HSE predicts that Cs2OsO3 (P63/mmc) has a calculated electronic band gap of 3.20 eV. r²SCAN gives Y6P5Br (C2/m) a lightness in the CIE L*a*b* color space of 60, a CIE 1976 a* coordinate of -3, a CIELAB b* of -4 and a chroma C* of 5. r²SCAN+rVV10 predicts that Au4SnBi2Sb (I4/mmm) has a worst-axis ρ0λ of 13.3 ×10⁻¹⁶ Ω m². r²SCAN+rVV10 gives C8H12Ag2FeN4O2S2 (P21/c) a me* of 0.68 m_e. r²SCAN+U gives MgMnF4 (Cmmm) an opposite-spin valence band edge below the VBM of 2.95 eV and an energy separation between the spin-up and spin-down conduction band minima of 0.72 eV. r²SCAN gives CuAl2O4 (I41/amd) a me* of 2.50 m_e. r²SCAN+rVV10 gives C11H10O3N2S (Cm) an electron DOS mass mde of 14 m_e, a NC (300 K) of 1.3e+21 cm^-3, an energy separation to the next conduction band of 0.11 eV, an effective mass of holes of 7.0 m_e, a valence band DOS mass of 6.3 m_e and an effective density of states for holes at T = 300 K of 4e+20 cm^-3. r²SCAN gives the neutral V_Sc defect in Sc2TiPt9 (P4/mmm) (calculated in a cell of 24 atoms) an avg. 1NN radial relaxation around the defect (+ outward, − inward) of -0.038 Å and a largest displacement magnitude among host-lattice atoms of 0.131 Å. r²SCAN+rVV10 predicts that Ba2GaGeAs (P21/m) has a barycentre of the filled part of the As 4p band referenced to the Fermi energy of -1.87 eV. r²SCAN predicts that NbRhCu2Ni2 (Imm2) has an elastic Debye temperature θD of 461.4 K. r²SCAN gives CaTe3O8 (C2/c) a highest polar LO phonon frequency of 762 cm-1. r²SCAN with spin–orbit coupling gives electrons in SrTi(PO4)2 (C2/c) a S (600 K, doping 1e+18 cm⁻³) of -785 μV K⁻¹, a S (600 K, doping 1e+19 cm⁻³) of -587 μV K⁻¹, a S (600 K, doping 1e+20 cm⁻³) of -388 μV K⁻¹ and a S (600 K, doping 1e+21 cm⁻³) of -184 μV K⁻¹. r²SCAN+rVV10 gives Na3Mg2PaTe6 (C2/m) an E_above_hull of 0.0 meV per atom, a cohesive energy of the solid of 3.50 eV per atom, a mass density of 5.22 g/cc and a SOC-corrected formation energy of -1.097 eV per atom. r²SCAN+rVV10 gives K4Ge(P2S6)2 (C2/c) a me* of 2.90 m_e. r²SCAN predicts that the (010) surface of CaAg (Cmcm) (ending in Ca over Ag) has a surface energy σ of 0.55 J/m2. r²SCAN with HSE06 band edges predicts that the Mg_Sc defect in YScO3 (Ibca) (site multiplicity 8, Wyckoff letter b, coordinates 0.25, 0.25, 0.25) has a zero-phonon energy for electron capture at a centre of charge 0 of 4.60 eV, a Franck-Condon shift dFC for capture of an electron by a center of charge 0 of 1.15 eV, an average phonon energy ⟨ħω⟩ for electron trapping at a defect of charge 0 of 55 meV, a lower limit of the Huang-Rhys parameter for electron capture at q = 0 of 21.1, a classical barrier height Eb for radiationless electron capture at defect charge 0 of 2.58 eV and an emission peak energy for radiative electron capture in charge state 0 of 3.45 eV. r²SCAN gives Ni6PtSn (Fm-3m) a cell volume per atom of 12.2 Å³/atom. r²SCAN gives P4Se3 (R3m) a ΔEf of -0.07 eV per atom. HSE gives BiBSe3O9 (P21/c) a calculated electronic band gap of 4.72 eV. HSE gives a Mg_Al-Zn_Al pair in 2H-AlN a complex binding energy (positive = bound) for Mg_Al⁰ + Zn_Al⁺¹ → (Mg_Al–Zn_Al)⁺¹ of 0.17 eV, a complex binding energy (positive = bound) for Mg_Al⁰ + Zn_Al⁰ → (Mg_Al–Zn_Al)⁰ of 0.13 eV, a complex binding energy (positive = bound) for Mg_Al⁻¹ + Zn_Al⁰ → (Mg_Al–Zn_Al)⁻¹ of 0.21 eV and a complex binding energy (positive = bound) for Mg_Al⁻¹ + Zn_Al⁻¹ → (Mg_Al–Zn_Al)⁻² of -0.62 eV. r²SCAN with spin–orbit coupling predicts that W3MoTe6Se2 (P3m1) has a spin splitting ΔEVB of 6 meV and a conduction-band spin splitting Δc of 17 meV. r²SCAN+U gives Ca2CoNbO6 (P21/c) (at 600 K) a size of cubic forces relative to harmonic forces in per cent for classical thermal motion of 20, a percentage share of four-phonon interactions in the scattering of heat-conducting phonons of 12 and a percentage contribution of tunneling to thermal conductivity of 20. r²SCAN predicts that MoMnRuAl (F-43m) has an average spin moment ms per Mn site including the moments it induces of 2.98 Bohr magnetons. r²SCAN with spin–orbit coupling gives electrons in HfNiSi (Pnma) (remark: The undoped crystal's own electrons and holes change the coefficient by 10 μV/K or more up to 10²¹ per cm³ at 300 K, up to 10²¹ at 600 K and up to 10²¹ at 900 K, and the second set's often at heavier doping and lower temperature too. Those values hang on the overlap, and on giving electrons and holes the same relaxation time. HSE06 gives these bands no gap) a S (900 K, doping 1e+18 cm⁻³) of -52 μV K⁻¹, a S (900 K, doping 1e+19 cm⁻³) of -53 μV K⁻¹, a S (900 K, doping 1e+20 cm⁻³) of -58 μV K⁻¹ and a S (900 K, doping 1e+21 cm⁻³) of -88 μV K⁻¹. r²SCAN gives KRhIO6 (P312) an E_above_hull of 41 meV per atom, a cohesive energy of the solid of 3.57 eV per atom, a mass density of 4.36 g/cc and a SOC-corrected formation energy of -0.825 eV per atom. r²SCAN+rVV10 with HSE06 band edges gives a BaZrN2(001)/Se(10-10) stack a band offset VBM(BaZrN2) − VBM(Se) of -0.216 eV and a band offset CBM(BaZrN2) − CBM(Se) of 0.193 eV. r²SCAN gives MnCrVS4 (Cm) a principal EFG component Vzz at the Mn site of 1.95 ×10²¹ V/m², an EFG asymmetry parameter η at the Mn site of 0.64, an absolute value of the nuclear quadrupole coupling constant of manganese of 15.6 MHz, a Mn NQR frequency ν_NQR (highest line) of 4.37 MHz, a principal EFG component Vzz at the Cr site of 2.00 ×10²¹ V/m² and an EFG asymmetry parameter η at the Cr site of 0.41. r²SCAN+rVV10 predicts that MnGaCr2Te6 (R3) has an elastic stiffness constant C11 of 94.3 GPa, an elastic stiffness constant C12 of 42.4 GPa, an elastic stiffness constant C13 of 43.4 GPa, an elastic stiffness constant C33 of 83.6 GPa, an elastic stiffness constant C44 of 23.0 GPa and an elastic stiffness constant C14 of -2.2 GPa. r²SCAN shifted to the HSE06 gap predicts that AgPO4 (C2/c) has a calculated onset–gap separation (E_onset − E_gap) of 0.10 eV, a direct optical absorption onset E_onset at 10 μm⁻¹ of 2.87 eV, a direct contribution to the absorption coefficient at 589 nm of 0.00 per μm and an ideal solar cell efficiency η (thickness L = 0.5 μm, direct absorption) of 12.7 %. r²SCAN+rVV10 with HSE06 band edges gives O on Sb's site in Ga4AlSb5 (R3m) (site 3a at 0 0 0.85) a 300 K emission peak width (FWHM) for capture of a CBM electron by the +1 charge state of 0.22 eV. r²SCAN+rVV10 shifted to the HSE06 gap predicts that Nd3S2Br5 (Pnma) (remark: 4f levels left out) has a direct optical absorption onset E_onset at 1 μm⁻¹ of 3.96 eV, a calculated onset–gap separation (E_onset − E_gap) of 0.07 eV, a direct optical absorption onset E_onset at 10 μm⁻¹ of 4.22 eV, a direct contribution to the absorption coefficient at 589 nm of 0.00 per μm and an ideal solar cell efficiency η (thickness L = 0.5 μm, direct absorption) of 0.0 %. HSE predicts that CsTbGeBr6 (P312) (remark: 4f levels left out) has a calculated electronic band gap of 4.43 eV.